LiNbO3-type zinc metatitanate in #161
functional: r²SCAN
electronic contribution to the dielectric constant: 5.53
ε_ionic: 28.5
refractive index: 2.35
refractive index anisotropy (Δn): 0.144
sub-bandgap reflectance: 0.163
α_e: 7.36 Å³ per formula unit